* tetragonal LaAu2GeSi [I4mm]: r2SCAN unit-cell volume 202.6 Å³, number of atoms in the cell 10
* rhombohedral CdZn4Se2Te3 [R3m]: r2SCAN unit-cell volume (hexagonal axes) 821.8 Å³, number of atoms in the cell 30
* Ti2CoPtSi2 [P21/m]: PBEsol unit-cell volume (Z = 2) 162.8 Å³
* triclinic C6H4AgN3O3 [P-1]: r2SCAN+rVV10 unit-cell volume (Z = 2) 326.4 Å³
* monoclinic CsAlS2 [C2/c]: r2SCAN+rVV10 unit-cell volume (Z = 4) 479.8 Å³, volume per atom 29.99 Å³
* tetragonal zinc tin trioxide [P4/mbm]: LDA unit-cell volume 113.1 Å³, number of atoms in the cell 10, volume per atom 11.31 Å³
* cubic B4P3N [P-43m]: LDA unit-cell volume (Z = 1) 78.61 Å³, volume per atom 9.827 Å³
* triclinic GaSe2 [P-1]: r2SCAN+rVV10 unit-cell volume 159.8 Å³, number of formula units Z 2
* B2 VMn: MS2 unit-cell volume (2 atoms) 23.27 Å³
* orthorhombic Y3In2N5 [Immm]: SevenNet-0 (machine-learned potential) unit-cell volume 283.4 Å³, number of atoms in the cell 20
* Bi12MnGa11O48 [Cmmm]: HSE06 unit-cell volume (144 atoms) 1679 Å³, volume per atom 11.66 Å³
* CdSc2S4 thiospinel: HSE06 unit-cell volume 1253 Å³, number of atoms in the cell 56